| Compound | Symmetry | System | Functional | Remark | Result |
|---|---|---|---|---|---|
| Ba8PtN2 | C2/m | - | r2SCAN+rVV10 | - | shear modulus 3.7 GPa; Young modulus 9.7 GPa; Poisson's ratio ν 0.30; ρ_calc 3.98 g cm⁻³; bulk modulus of elasticity 7.6 GPa; A^U 1.3 |
| Ga2In2B2AsSb5 | Pmm2 | at 1.5 GPa | DFT-HSE06 | - | theoretical E_g 0.4 eV |
| PtP2S6 | C2 | N on the S site, site 4c at 0.24 -0.0 0.76 | r2SCAN+rVV10 with HSE06 band edges | further charges may be stable | zero-phonon transition energy for hole capture by the q = -1 defect 1.01 eV; E_rel (h⁺ capture at q = -1) 0.18 eV; avg. phonon energy (h⁺ capture at q = -1) 65 meV; Huang–Rhys factor (lower bound) for hole capture in the -1 charge state 2.8; classical barrier for nonradiative hole capture in charge state -1 0.95 eV; emission peak energy for radiative hole capture in charge state -1 0.83 eV |
| MgFeZn | Imma | - | DFT-r2SCAN | - | V_zz at the Mg nucleus -0.71 ×10²¹ V/m²; electric field gradient asymmetry η at the magnesium nucleus 0.98; unsigned quadrupole coupling constant (QCC) of Mg 3.39 MHz; highest Mg NQR frequency 0.901 MHz; V_zz at the Fe nucleus -9.49 ×10²¹ V/m²; electric field gradient asymmetry η at the iron nucleus 0.01 |